{"compound": "Cu3Sr", "space_group": "P63/mmc, hexagonal", "method": "PET-MAD-S 1.6 (machine-learned potential)", "cell volume V [Å³]": 157.3, "number of formula units Z": 2, "volume per atom [Å³]": 19.67}
{"compound": "Co3Nb", "space_group": "P63mc, hexagonal", "method": "BEEF-vdW", "cell volume V (Z = 6) [Å³]": 303.4}
{"compound": "Mg11TlSe8S4", "space_group": "P1, triclinic", "method": "HSEsol", "cell volume V [Å³]": 1210, "number of atoms in the cell": 48}
{"compound": "ZnTe", "space_group": "R-3m, rhombohedral", "method": "rev-vdW-DF2", "cell volume V (hexagonal axes) [Å³]": 337.0, "number of formula units Z": 6}
{"compound": "CdAg2SiO4", "space_group": "I-4, tetragonal", "method": "HSE06", "cell volume V (Z = 2) [Å³]": 229.8, "volume per atom [Å³]": 14.36}
{"compound": "VSe", "space_group": "P63/mmc, hexagonal", "method": "PBEsol", "remark": "not the ground state", "cell volume V [Å³]": 67.22, "number of formula units Z": 2}
{"compound": "Ga3Al2As5", "space_group": "R3m", "method": "PBE", "cell volume V (hexagonal axes) [Å³]": 714.7, "number of formula units Z": 3}
{"compound": "Cu2CdO4", "space_group": "I41/amd", "method": "r²SCAN", "cell volume V (28 atoms) [Å³]": 343.0}
{"compound": "CaCu5-type Cu5La", "method": "r²SCAN", "cell volume V [Å³]": 93.44, "number of formula units Z": 1}
{"compound": "Ge4Se", "space_group": "Immm, orthorhombic", "method": "HSE06", "cell volume V (40 atoms) [Å³]": 1013}
{"compound": "NaSH", "space_group": "R3m, rhombohedral", "method": "HSE06+D3", "cell volume V (hexagonal axes, 9 atoms) [Å³]": 142.7}
{"compound": "RuSnPd2Te6", "space_group": "P2/m, monoclinic", "method": "r2SCAN+rVV10", "cell volume V (Z = 3) [Å³]": 739.2}